Simulation summary

At the r²SCAN+rVV10 level, KOsONCl5 (space group P2_1/m) shows a modulus of the oxygen nuclear quadrupole coupling e²Qq/h of 5.13 MHz, a max. NQR freq. (O) of 1.54 MHz, an electric field gradient Vzz at N of -2.72 ×10²¹ V/m², an EFG asymmetry (N) of 0.06, a modulus of the nitrogen nuclear quadrupole coupling e²Qq/h of 1.35 MHz and a max. NQR freq. (N) of 1.03 MHz.

At the DFT-r2SCAN level, Gd2LuSbO7 (space group Imma) shows a modulus of the antimony nuclear quadrupole coupling e²Qq/h of 136 MHz and a max. NQR freq. (Sb) of 39.5 MHz.

According to DFT-r2SCAN, TiNi6In (space group P-6m2) has a modulus of the indium nuclear quadrupole coupling e²Qq/h of 6.43 MHz and a max. NQR freq. (In) of 0.991 MHz.

According to DFT-r2SCAN, NbCrIr6 (space group P-6m2) has a modulus of the chromium nuclear quadrupole coupling e²Qq/h of 3.16 MHz and a max. NQR freq. (Cr) of 1.58 MHz.

At the r²SCAN+rVV10 level, CaAgBiCl6 (space group P-31c) shows a modulus of the chlorine nuclear quadrupole coupling e²Qq/h of 18.8 MHz and a max. NQR freq. (Cl) of 10.3 MHz.

At the DFT-r2SCAN level, BaPt2InSn (space group P2_1/m) shows a modulus of the indium nuclear quadrupole coupling e²Qq/h of 38.1 MHz, a max. NQR freq. (In) of 6.29 MHz, an electric field gradient Vzz at Sn of 6.10 ×10²¹ V/m² and an EFG asymmetry (Sn) of 0.82.

According to DFT-r2SCAN, LaCuGa3 (space group I4mm) has a modulus of the copper nuclear quadrupole coupling e²Qq/h of 2.85 MHz and a max. NQR freq. (Cu) of 1.43 MHz.

According to DFT-r2SCAN, Mg2CuAu8 (space group Immm) has a modulus of the copper nuclear quadrupole coupling e²Qq/h of 5.32 MHz and a max. NQR freq. (Cu) of 2.66 MHz.